Computed values

tetragonal CuTaHfGe$_{3}$Se in P4/nmm by r2SCAN meta-GGA -> unit-cell volume (14 atoms) 233.4 Å³, volume per atom 16.67 Å³
trigonal Mo$_{4}$Ga$_{3}$Te$_{11}$ in P321 by r2SCAN+rVV10 -> unit-cell volume 1016 Å³, number of atoms in the cell 36, volume per atom 28.21 Å³